r2SCAN+rVV10 gives CsNa2AlSb2 [Ibam] a volume of 33.7 Å³ per atom.
HSE06 hybrid DFT gives Ni1 Ta5 W4 [No. 123] a volume of 16.3 Å³ per atom.